Calculated properties

DFT-r2SCAN predicts that Pd4InGe in Pnma has a Bader partial charge averaged over Pd sites of -0.29 e, a Bader partial charge averaged over In sites of 0.68 e and a Bader partial charge averaged over Ge sites of 0.49 e.
r2SCAN + spin-orbit coupling gives MgVGe in P4/nmm a V orbital moment for magnetization along the c axis of -0.012 Bohr magnetons and a V orbital moment for magnetization along [1 −1 0] of -0.013 Bohr magnetons.